LiNbO3-type magnesium titanium trioxide, -0.5% axial strain in the [0001] direction by DFT (PBEsol) → lowest optical phonon frequency at Γ (imaginary shown as negative) 241.9 1/cm, mean κ_lat (T = 300 K) 11.62 W/m-K, κ_lat ⊥ c at 300 K 11.80 W/m-K, c-axis lattice thermal conductivity at 300 K 11.27 W/m-K, lattice thermal conductivity (κ_xx + κ_yy + κ_zz)/3 at 300 K with one isotope per element 11.75 W/m-K; vs measured: unstrained MgTiO3 (R-3): thermal conductivity 7.53 W/(m K) (commercial dielectric ceramic grade), thermal conductivity 6.7 W/(m K) (ceramic, 298 K, 1.7% porosity)
RhIn₂ in No. 36, -1.5% axial strain in the [001] direction by DFT (r2SCAN) → lowest optical phonon frequency at Γ (imaginary shown as negative) 31.45 1/cm
V₃Mo₅ in No. 123 by PET-OMat-S (machine-learned potential) → lowest optical phonon frequency at Γ (imaginary shown as negative) 65.21 1/cm
In5N4 in R-3m by r²SCAN+D3(BJ) → lowest optical phonon frequency at Γ (imaginary shown as negative) 49.37 1/cm
Si4C3Ge in I-42m, -0.5% uniaxial strain along [110] by DFT (r2SCAN) → lowest optical phonon frequency at Γ (imaginary shown as negative) 226.1 1/cm
Sc₂InAl₂N₅ in No. 166 by PET-MAD-S 1.6 (machine-learned potential) → lowest optical phonon frequency at Γ (imaginary shown as negative) 105.7 1/cm, κ_lat ⊥ c at 300 K 11.35 W/m-K
Al2BP2As in I-4m2, +1% uniaxial strain along [100] by DFT (PBEsol) → lowest optical phonon frequency at Γ (imaginary shown as negative) 92.59 1/cm, mean κ_lat (T = 300 K) 24.52 W/m-K, κ_lat ⊥ c at 300 K 28.98 W/m-K, lattice thermal conductivity (κ_xx + κ_yy + κ_zz)/3 at 300 K with one isotope per element 24.65 W/m-K
Ga₄NPAs₂ in No. 6 by GFN1-xTB (tight binding) → lowest optical phonon frequency at Γ (imaginary shown as negative) 52.22 1/cm
Hg3Zn2Te5 in I-4m2, +2.4% uniaxial strain along [001] by DFT (PBEsol) → lowest optical phonon frequency at Γ (imaginary shown as negative) 19.87 1/cm
α-dimagnesium tricarbide, (001) biaxial strain, ε_∥ = -3.6%, ε_⊥ = 0 by DFT (PBEsol) → lowest optical phonon frequency at Γ (imaginary shown as negative) 85.11 1/cm, average electronic part of the relative permittivity 5.655, n_avg (long-wavelength limit, mean over directions) 2.378
CaPbF6 in R-3 by PET-MAD-S 1.6 (machine-learned potential) → lowest optical phonon frequency at Γ (imaginary shown as negative) 83.39 1/cm
SnGeS3 in R-3 by rVV10 → lowest optical phonon frequency at Γ (imaginary shown as negative) 64.45 1/cm
graphite (carbon) in No. 194, +2% axial strain in the [11̄00] direction by vdW-DF3-opt1 → lowest optical phonon frequency at Γ (imaginary shown as negative) 47.57 1/cm
KTlS in No. 156 by hybrid DFT (HSE06) → lowest optical phonon frequency at Γ (imaginary shown as negative) 79.61 1/cm
Si4GeSn3 in Cmm2, +3% biaxial strain in the (001) plane by DFT (r2SCAN) → lowest optical phonon frequency at Γ (imaginary shown as negative) 65.42 1/cm
BiIn₂SbTe₆ in No. 8 by r²SCAN+D3(BJ) → lowest optical phonon frequency at Γ (imaginary shown as negative) 36.04 1/cm